Simulation summary

RbClO3 (R3m) by revPBE (remark: it relaxed far from the starting structure) → volume of the unit cell (hexagonal axes) 348.9 Å³, number of atoms in the cell 15
Cd2UCs2As4 (C2/m) by r2SCAN+rVV10 → volume of the unit cell 541.3 Å³, number of atoms in the cell 18, volume per atom 30.07 Å³
B1 SrO by PBEsol+D3 → unit cell volume 132.8 Å³, number of atoms in the cell 8
ZnAu2LaSi (I-4m2) by r2SCAN → cell volume V 203.5 Å³, number of formula units Z 2, volume per atom 20.35 Å³
Al4NAs3 (Amm2) by PBEsol → cell volume 305.1 Å³, number of atoms in the cell 16
ordered Mg0.25Hg0.5Zn0.25Te (I-42m) by r2SCAN → unit cell volume (16 atoms) 531.4 Å³
monoclinic Li2CO3 by PET-OMAD-S (machine-learned potential) → cell volume V 233.5 Å³, number of atoms in the cell 24
HfZrO4 (C2/m) by PET-OMat-S (machine-learned potential) → unit cell volume 344.8 Å³, number of atoms in the cell 24